Compound, Space group, Functional, Result
ZnSiSe3, #148, SevenNet-l3i5 (machine-learned potential), "unit cell volume (hexagonal axes, 30 atoms) 721.4 Å³"
hafnium titanium tantalum oxide HfTi2TaO8, #65, PBEsol, unit cell volume (24 atoms) 270.3 Å³; volume per atom 11.26 Å³